Computed values

crystal  symmetry  system  method  remark  maximum zone-center phonon frequency (no LO-TO splitting) [cm^-1]
tetragonal Fe-In compound FeIn  P4/mmm, No. 123  -  MACE-MPA-0 (machine-learned potential)  without LO-TO splitting  181
monoclinic InAlBP3  Cm, No. 8  -  PBEsol  without LO-TO splitting  686
monoclinic mercury thallium lead chloride (HgTl2PbCl4)  C2/m, No. 12  -3% biaxial (100) strain at constant perpendicular cell length  r2SCAN  without LO-TO splitting  210
rhombohedral CdGaSbS  R3m, No. 160  -  PET-OMAD-S (machine-learned potential)  without LO-TO splitting  298
orthorhombic B3N2P  Imm2, No. 44  -  PBEsol  without LO-TO splitting  993
trigonal LuGeTe3  P-31m, No. 162  -  rVV10  without LO-TO splitting  268
BaHf(PO4)2  P-3  -  r2SCAN  without LO-TO splitting  1199
rhombohedral Mg4SnSe2Te3  R3m, No. 160  +2% (0001) biaxial strain  PBEsol  without LO-TO splitting  275
orthorhombic WSi2C3  Imm2, No. 44  under uniaxial strain of +1.5% in the [001] direction  vdW-DF2  without LO-TO splitting  703
ErAl2  P6/mmm  -  PET-OMat-S (machine-learned potential)  without LO-TO splitting  346
hexagonal zinc metatitanate  -  under uniaxial strain of +2.25% in the [0001] direction  PBEsol  without LO-TO splitting  685
trigonal LaAlTeO6  P-31c, No. 163  -  r2SCAN  without LO-TO splitting  779
tetragonal Hf-Nb-Ag compound HfNbAg  I4mm, No. 107  -  PBEsol  without LO-TO splitting  195
Cu3Mo2O8(OH)2  P-1  -  r2SCAN  without LO-TO splitting  3602
monoclinic Ge7C  Cm, No. 8  in the unit cell of Si7C  SevenNet-0 (machine-learned potential)  without LO-TO splitting  630
trigonal Ti-Ta-Mo compound TiTa2Mo6  P-31m, No. 162  -  EAM (force field)  without LO-TO splitting  273
monoclinic InSb3S6  P21/m, No. 11  -  r²SCAN+rVV10  without LO-TO splitting  337
BaVSbO6  P-31c  -  r2SCAN  without LO-TO splitting  698
triclinic BiHP4O12  P-1, No. 2  -  r2SCAN  without LO-TO splitting  3320
tetragonal barium cobalt nickel antimonide (BaCoNiSb2)  I-4m2, No. 119  -  HSE06  doubtful: it relaxed to a cell whose proportions differ from the given one's by over 8%; without LO-TO splitting  169
Fe3Co4Pd  Pm  -  PET-OMat-S (machine-learned potential)  without LO-TO splitting  297
trigonal lead ferrocyanide  P-3, No. 147  -  r²SCAN+rVV10  without LO-TO splitting  2166
rhombohedral BiSbAs2  R3m, No. 160  under uniaxial strain of +1% in the [1-100] direction  r²SCAN+D3(BJ)  without LO-TO splitting  217
hexagonal lanthanum oxysulfide  P63/mmc, No. 194  -  r2SCAN  without LO-TO splitting  517
monoclinic ordered Hf0.2Ti0.8S2  C2/m, No. 12  +1.6% biaxial (001) strain at constant perpendicular cell length  r²SCAN+rVV10  without LO-TO splitting  365
tetragonal LiYO2  I41/amd  -  PBEsol  without LO-TO splitting  502
rhombohedral In3Ga4P6As  R3m, No. 160  -3% (0001) biaxial strain  HSE06  without LO-TO splitting  398
orthorhombic Li2SiS3  Cmc21, No. 36  pressurized to 2 GPa  r2SCAN  without LO-TO splitting  605
HfMo2VC4  P4/mmm  -  PBEsol  without LO-TO splitting  737
cubic Gd-Pd-In compound GdPd2In  Fm-3m, No. 225  -  r2SCAN  without LO-TO splitting  137
hexagonal manganese diselenide  P63/mmc, No. 194  -  r²SCAN+rVV10  not the ground state; without LO-TO splitting  279
α-terbium(III) sulfide  -  -  r2SCAN  without LO-TO splitting  342